compound  space group  case  method  remark  result
FePSe  P2₁/c, #14  electrons in the conduction band  r2SCAN+SOC  The undoped crystal's own electrons and holes change the coefficient by 10 μV/K or more up to 10¹⁹ per cm³ at 900 K, and the second set's often at heavier doping and lower temperature too. Those values hang on the gap, and on giving electrons and holes the same relaxation time. r2SCAN usually makes a gap too narrow  (S²σ/τ)_max at T = 300 K 32 ×10¹⁰ W/(m K² s); (S²σ/τ)_max at T = 600 K 48 ×10¹⁰ W/(m K² s); (S²σ/τ)_max at T = 900 K 52 ×10¹⁰ W/(m K² s)
CaCeFeN3  P21/m  -  r2SCAN meta-GGA  -  formation energy relative to the convex hull 97 meV atom⁻¹; E_coh 5.16 eV per atom; density 4.98 g/cc
Ti₃FeRu₄  P4/mmm, #123  -  r2SCAN meta-GGA  -  mean interband ε″ (800–2500 nm) 19
CaHfTi₂O₇  P-1, #2  Hf-site vacancy (VHf), site 2i at 0.25 1.0 0.48  r2SCAN with HSE06 band edges  -  (+1/0) charge transition level above the VBM 1.52 eV; (+1/0) charge transition level below the CBM 3.11 eV; (0/−4) charge transition level above the VBM 1.99 eV; (0/−4) charge transition level below the CBM 2.64 eV
Zr5Mn4In  P4/mmm  -  r2SCAN meta-GGA  metallic, and in good metals electrons carry most of the heat  bulk/shear modulus ratio 1.74; longitudinal wave speed cL 4.72 km/s; transverse wave speed cT 2.69 km/s; average sound speed v_avg 2.99 km/s; Debye temperature θD 330 K; κL,min 0.77 W/m·K
GaAs₅Se₆Te₃  P3m1, #156  +1.5% biaxial strain in the (0001) plane  r2SCAN+D3(BJ)  -  strain energy per atom 3.650 meV atom⁻¹; avg. in-plane stress (+ = tension) 1.610 GPa
Pt₃TeS₅  Cm, #8  +1.5% uniaxial strain along [010]  rev-vdW-DF2  -  electronic density of states near the Fermi level (within about 0.2 eV) 0.131 states/eV per atom
Ca4GaP  P4/mmm  -  r2SCAN meta-GGA  -  bulk modulus B0 36 GPa
Rb₂BaCd₂O₄  C2/m, #12  -  r2SCAN meta-GGA  -  mean atomic volume 21.2 Å^3/atom
CaNi₃ZnAl  P2/m, #10  -  DFT-LDA  -  formation energy -0.39 eV per atom
Pb₃Ga₃Ge₂SbO₁₄  P321, #150  -  r2SCAN meta-GGA  -  Vzz at the Pb nucleus 11.8 ×10²¹ V/m²; (Vxx − Vyy)/Vzz at the Pb site 0.30; Vzz at the Ga nucleus -4.77 ×10²¹ V/m²; (Vxx − Vyy)/Vzz at the Ga site 0.18; modulus of the gallium nuclear quadrupole coupling e²Qq/h 19.7 MHz; highest NQR transition frequency for Ga 9.91 MHz
Sr₈Cu₃In₄N₅  Immm, #71  -  r2SCAN meta-GGA  -  ρλ product along the least favorable axis 417 ×10⁻¹⁶ Ω m²
CdZnSeTe  P3m1  -1.5% biaxial strain in the (0001) plane  r2SCAN meta-GGA  -  mean atomic volume 28.1 Å^3/atom
Mg3Cd5SbN  P4mm  -  r2SCAN meta-GGA  -  density 6.70 g/cc; energy relative to competing phases 55 meV atom⁻¹; E_coh 2.10 eV per atom; electronic density of states at the Fermi level N(EF) 0.21 per eV per atom
HfTa3Si2  Fmm2  -  r2SCAN meta-GGA  -  calculated E_gap with SO coupling 0.00 eV
LaSnS₃  Pnma, #62  -  r2SCAN meta-GGA  -  imaginary part of the dielectric constant due to interband transitions at 3 eV 6.9; imaginary part of the dielectric constant due to interband transitions at 5 eV 13